Calculated properties

* Mg₂Hg₂SeTe₃ (P3m1): PET-OMat-S (machine-learned potential) unit cell volume (8 atoms) 273.4 Å³
* AuRbCl₃ (I4/mmm): r2SCAN+D3 unit cell volume (Z = 4) 565.4 Å³, volume per atom 28.27 Å³
* MnTi6TeO16 (Pmmm): r2SCAN+U cell volume V 256.8 Å³, number of atoms in the cell 24
* C₁₆H₂₁NOTi (P1̄): r2SCAN+rVV10 unit cell volume (80 atoms) 697.6 Å³
* CaTa6C3S6 (C2/m): r²SCAN unit cell volume (Z = 2) 548.2 Å³
* Al₂AgLiSe₄ (I4̄2m): BEEF-vdW unit-cell volume 393.4 Å³, number of formula units Z 2, volume per atom 24.58 Å³
* ZnCo₂Er₃ (P4/mmm): PET-OMat-S (machine-learned potential) volume of the conventional unit cell (6 atoms) 116.1 Å³, volume per atom 19.35 Å³
* Sr₃BO₃P (P6₃/mmc): r²SCAN cell volume V (Z = 2) 305.6 Å³
* CaS₂ (Cmcm): WC cell volume 280.8 Å³, number of atoms in the cell 12, volume per atom 23.40 Å³
* Zn₇Se₅Te₂ (R3m): MACE-MPA-0 (machine-learned potential) conventional cell volume (hexagonal axes) 1068 Å³, number of formula units Z 3, volume per atom 25.43 Å³
* CoCs₂F₆ (Fm3̄m): r²SCAN (remark: doubtful: the run may have ended in a false, metastable or unconverged electronic or spin state) cell volume (Z = 4) 715.1 Å³
* cubic MgKCl₃: vdW-DF-cx cell volume V (Z = 1) 125.2 Å³